Simulation summary

crystal; space group; method; remark; total spin moment per formula unit [μB]
OsCo; Pm-3m; DFT-PBEsol; another spin order may be lower; 1.40
PdBe; P213; DFT-r2SCAN; -; 0.00